First-principles data

Cs3K3MnCl8 (space group R-3m) / r2SCAN+U+rVV10 / magnetisation 0.11 T
Cs₂CeTa₂O₇ (space group C2/m) / r2SCAN+U / magnetisation 0.070 T / spin polarisation at Fermi level 75 %
CoRhPd (space group I4mm) / r²SCAN / magnetisation 1.00 T / spin polarisation at Fermi level -52 %
Cs₂KCu₂Cl₆ (space group C2/m) / r2SCAN+rVV10 / magnetisation 0.034 T / spin polarisation at Fermi level -100 %